DFT results

1. Ca7Al4Ge6 in Cmmm: GGA-PBEsol total spin moment 0.00 μB/formula unit
2. RbK2Ni2F7 in I4/mmm: r²SCAN total spin moment per formula unit 0.00 μB
3. Mg2Pt in I4/mcm: r²SCAN net moment 0.00 μB/formula unit
4. Ti39S40 in Cm: GGA-PBEsol net magnetisation 0.00 μB per formula unit
5. Tl3TaO4 in I-43m: r²SCAN net magnetisation per formula unit 0.00 μ_B
6. manganese(IV) fluoride in P43212: r2SCAN+U magnetic moment 0.00 μB/formula unit
7. ZnC4H2O4·2H2O in Cc: r2SCAN+rVV10 magnetic moment per formula unit 0.00 μB
8. LiAgMgSiS4 in Pc: r2SCANh magnetic moment per formula unit 0.00 μB
9. Cu13Ti5Se16 in I-4: r2SCAN+rVV10 (remark: the magnetic order is undecided) total magnetic moment per formula unit 1.00 μB
10. K8NaAg7Bi8Cl40 in C2: HSEsol magnetic moment 0.00 μB/formula unit
11. MnPd5 in Cmmm: HSE net magnetisation per formula unit 6.04 μ_B
12. MnPtH6 in R-3: GGA-PBEsol net magnetic moment 0.00 μB per formula unit
13. Rb4SnO3 in Pbca: r2SCAN+rVV10 total spin moment 0.00 μB per formula unit
14. MnIn in P4/mmm: BEEF-vdW (remark: other calculations of this phase find no net moment) net magnetisation per formula unit 3.37 μ_B
15. AlCr3VS8 in R3m: r²SCAN total spin moment 0.00 μB/formula unit
16. Ba3Pt7Ag8 in P-62m: r²SCAN net moment 0.00 μB/formula unit